Simulation summary

C9H13Cl2CuN3 in P-1, No. 2
functional: r2SCAN+rVV10
field gradient Vzz (Cu): -10.5 ×10²¹ V/m²
field gradient's asymmetry (Cu): 0.16
quadrupole coupling size (Cu): 55.7 MHz
highest NQR line (Cu): 28.0 MHz

calcium iridium carbide (Ca3Ir2C) in C2/c, No. 15
functional: r2SCAN
field gradient Vzz (C): -4.49 ×10²¹ V/m²
field gradient's asymmetry (C): 0.12

intermetallic Zr2NiZn3 in P6_3/mmc, No. 194
functional: r2SCAN
field gradient Vzz (Zr): 4.09 ×10²¹ V/m²
field gradient's asymmetry (Zr): 0.00
quadrupole coupling size (Zr): 17.4 MHz
highest NQR line (Zr): 5.22 MHz
field gradient Vzz (Ni): -0.49 ×10²¹ V/m²
field gradient's asymmetry (Ni): 0.00

intermetallic ZrRuAl5 in P4/mmm, No. 123
functional: r2SCAN
field gradient Vzz (Zr): -4.74 ×10²¹ V/m²
field gradient's asymmetry (Zr): 0.00
quadrupole coupling size (Zr): 20.2 MHz
highest NQR line (Zr): 6.05 MHz
field gradient Vzz (Ru): 0.06 ×10²¹ V/m²
field gradient's asymmetry (Ru): 0.00

orthorhombic PdSn
functional: r2SCAN
field gradient Vzz (Sn): 7.68 ×10²¹ V/m²
field gradient's asymmetry (Sn): 0.79

bismuth iron scandium oxide (BiFeSc2O6) in R3, No. 146
functional: r2SCAN+U
field gradient Vzz (Bi): 16.9 ×10²¹ V/m²
field gradient's asymmetry (Bi): 0.01
quadrupole coupling size (Bi): 172 MHz
highest NQR line (Bi): 28.7 MHz
field gradient Vzz (Fe): 1.07 ×10²¹ V/m²
field gradient's asymmetry (Fe): 0.02

Zr2TiNi3PdAs4 in Pm
functional: r2SCAN
field gradient Vzz (Ti): -1.81 ×10²¹ V/m²
field gradient's asymmetry (Ti): 0.13
quadrupole coupling size (Ti): 10.8 MHz
highest NQR line (Ti): 2.31 MHz

holmium thiophosphate (HoPS4) in I4_1/acd, No. 142
functional: r2SCAN
field gradient Vzz (P): 0.48 ×10²¹ V/m²
field gradient's asymmetry (P): 0.62

Ba3BiTe2O9 in P-3m1, No. 164
functional: r2SCAN
field gradient Vzz (Bi): 10.2 ×10²¹ V/m²
field gradient's asymmetry (Bi): 0.00
quadrupole coupling size (Bi): 104 MHz
highest NQR line (Bi): 17.4 MHz
field gradient Vzz (Te): -5.12 ×10²¹ V/m²
field gradient's asymmetry (Te): 0.00

Ca2AgGa4Al3 in P-4m2
functional: r2SCAN
field gradient Vzz (Ca): 0.96 ×10²¹ V/m²
field gradient's asymmetry (Ca): 0.47
quadrupole coupling size (Ca): 0.951 MHz
highest NQR line (Ca): 0.199 MHz
field gradient Vzz (Ag): -3.05 ×10²¹ V/m²
field gradient's asymmetry (Ag): 0.00

intermetallic LaRh2Al2 in I4/mmm, No. 139
functional: r2SCAN
field gradient Vzz (La): 0.64 ×10²¹ V/m²
field gradient's asymmetry (La): 0.00
quadrupole coupling size (La): 3.17 MHz
highest NQR line (La): 0.678 MHz

SrZn7Al5 in Imm2
functional: r2SCAN
field gradient Vzz (Sr): 2.09 ×10²¹ V/m²
field gradient's asymmetry (Sr): 0.56
quadrupole coupling size (Sr): 15.4 MHz
highest NQR line (Sr): 2.50 MHz

yttrium molybdenum chromium carbide (Y2MoCrC3) in Cm, No. 8
functional: r2SCAN
field gradient Vzz (Mo): -3.77 ×10²¹ V/m²
field gradient's asymmetry (Mo): 0.35
quadrupole coupling size (Mo): 2.00 MHz
highest NQR line (Mo): 0.587 MHz
field gradient Vzz (Cr): -1.31 ×10²¹ V/m²
field gradient's asymmetry (Cr): 0.61

intermetallic Y3Fe8Co in R-3m, No. 166
functional: r2SCAN
field gradient Vzz (Co): -3.41 ×10²¹ V/m²
field gradient's asymmetry (Co): 0.00
quadrupole coupling size (Co): 34.6 MHz
highest NQR line (Co): 7.41 MHz

TiSnSe2 in P63/mmc
functional: r2SCAN
field gradient Vzz (Ti): -3.48 ×10²¹ V/m²
field gradient's asymmetry (Ti): 0.00
quadrupole coupling size (Ti): 20.8 MHz
highest NQR line (Ti): 4.45 MHz
field gradient Vzz (Sn): 11.5 ×10²¹ V/m²
field gradient's asymmetry (Sn): 0.00

intermetallic Sc6CoCu5 in Immm, No. 71
functional: r2SCAN
field gradient Vzz (Co): -0.47 ×10²¹ V/m²
field gradient's asymmetry (Co): 0.29
quadrupole coupling size (Co): 4.79 MHz
highest NQR line (Co): 1.02 MHz

hafnium zirconium tin carbide (HfZrSnC) in P-3m1, No. 164
functional: r2SCAN
field gradient Vzz (Hf): 8.67 ×10²¹ V/m²
field gradient's asymmetry (Hf): 0.00
quadrupole coupling size (Hf): 707 MHz
highest NQR line (Hf): 151 MHz
field gradient Vzz (Zr): 3.70 ×10²¹ V/m²
field gradient's asymmetry (Zr): 0.00

intermetallic Ba2CaPd9 in R-3m, No. 166
functional: r2SCAN
field gradient Vzz (Ba): -0.85 ×10²¹ V/m²
field gradient's asymmetry (Ba): 0.00
quadrupole coupling size (Ba): 4.84 MHz
highest NQR line (Ba): 2.42 MHz
field gradient Vzz (Ca): 3.22 ×10²¹ V/m²
field gradient's asymmetry (Ca): 0.00

lanthanum gold oxide (La3AuO) in Pnma, No. 62
functional: r2SCAN+rVV10
field gradient Vzz (O): 0.74 ×10²¹ V/m²
field gradient's asymmetry (O): 0.66
quadrupole coupling size (O): 0.460 MHz
highest NQR line (O): 0.129 MHz

scandium ruthenium gallium germanide (Sc3Ru3GaGe2) in P-62m, No. 189
functional: r2SCAN
field gradient Vzz (Ge): 10.1 ×10²¹ V/m²
field gradient's asymmetry (Ge): 0.00
quadrupole coupling size (Ge): 47.9 MHz
highest NQR line (Ge): 7.98 MHz

niobium iron phosphide (NbFeP) in Pnma, No. 62
functional: r2SCAN
field gradient Vzz (P): 1.38 ×10²¹ V/m²
field gradient's asymmetry (P): 0.80

ThB2O5 in C2/c
functional: r2SCAN
field gradient Vzz (Th): 23.8 ×10²¹ V/m²
field gradient's asymmetry (Th): 0.46
quadrupole coupling size (Th): 1788 MHz
highest NQR line (Th): 517 MHz

K2Cd(SeO3)2 in R-3m, No. 166
functional: r2SCAN
field gradient Vzz (Se): -33.5 ×10²¹ V/m²
field gradient's asymmetry (Se): 0.00
field gradient Vzz (O): 13.2 ×10²¹ V/m²
field gradient's asymmetry (O): 0.14
quadrupole coupling size (O): 8.18 MHz
highest NQR line (O): 2.44 MHz

C19H13Cl2NO2S in P-1, No. 2
functional: r2SCAN+rVV10
field gradient Vzz (N): -5.67 ×10²¹ V/m²
field gradient's asymmetry (N): 0.15
quadrupole coupling size (N): 2.80 MHz
highest NQR line (N): 2.21 MHz
field gradient Vzz (S): -23.8 ×10²¹ V/m²
field gradient's asymmetry (S): 0.76

C12H32N2O9 in C2, No. 5
functional: r2SCAN+rVV10
field gradient Vzz (N): 2.21 ×10²¹ V/m²
field gradient's asymmetry (N): 0.19
quadrupole coupling size (N): 1.09 MHz
highest NQR line (N): 0.873 MHz

strontium cobalt oxide (Sr2Co3O8) in P-1, No. 2
functional: r2SCAN+U
field gradient Vzz (Sr): -12.2 ×10²¹ V/m²
field gradient's asymmetry (Sr): 0.49
quadrupole coupling size (Sr): 90.3 MHz
highest NQR line (Sr): 14.8 MHz

Y3Mg3IrCu2 in P-62m
functional: r2SCAN
field gradient Vzz (Y): 1.70 ×10²¹ V/m²
field gradient Vzz (Mg): 1.12 ×10²¹ V/m²
field gradient's asymmetry (Mg): 0.05
quadrupole coupling size (Mg): 5.37 MHz
highest NQR line (Mg): 1.61 MHz

intermetallic TaNb6Pd in I4/mmm, No. 139
functional: r2SCAN
field gradient Vzz (Ta): -34.6 ×10²¹ V/m²
field gradient's asymmetry (Ta): 0.00
quadrupole coupling size (Ta): 2650 MHz
highest NQR line (Ta): 568 MHz

intermetallic Ca3NiCu8 in R-3m, No. 166
functional: r2SCAN
field gradient Vzz (Ni): -3.50 ×10²¹ V/m²
field gradient's asymmetry (Ni): 0.00
quadrupole coupling size (Ni): 13.7 MHz
highest NQR line (Ni): 6.86 MHz

PbAc2I2 in R-3m
functional: r2SCAN+rVV10
field gradient Vzz (Pb): 1.52 ×10²¹ V/m²
field gradient's asymmetry (Pb): 0.00
field gradient Vzz (Ac): 4.25 ×10²¹ V/m²
field gradient's asymmetry (Ac): 0.00
field gradient Vzz (I): -3.71 ×10²¹ V/m²
field gradient's asymmetry (I): 0.00

intermetallic Mg14VSn in Amm2, No. 38
functional: r2SCAN
field gradient Vzz (V): 2.54 ×10²¹ V/m²
field gradient's asymmetry (V): 0.25
quadrupole coupling size (V): 3.19 MHz
highest NQR line (V): 0.679 MHz
field gradient Vzz (Sn): -6.75 ×10²¹ V/m²
field gradient's asymmetry (Sn): 0.89

intermetallic Ba4PdPt3 in Pmm2, No. 25
functional: r2SCAN
field gradient Vzz (Pd): 8.14 ×10²¹ V/m²
field gradient's asymmetry (Pd): 0.45
quadrupole coupling size (Pd): 130 MHz
highest NQR line (Pd): 37.6 MHz